Computed values

We ran r²SCAN+rVV10 on P63/mmc Ti(0001) on Pa-3 PdAs2(111), fit 2 and found that its work of separation W_sep is 3.92 J m-2, its shortest nearest-neighbor distance across the interface is 2.47 Å and its work function of Ti minus that of PdAs2 is 0.312 eV.
When a Sb(0001) coating on YF3(111) (β-YF3 type) is calculated with r²SCAN+rVV10 (remark: this method failed a lab check: a work of adhesion's change between two substrates), the work of separation W_sep is 0.27 J m-2, the work of adhesion (capped at twice the metal surface energy) is 0.27 J m-2 and the contact angle θ is 95 deg.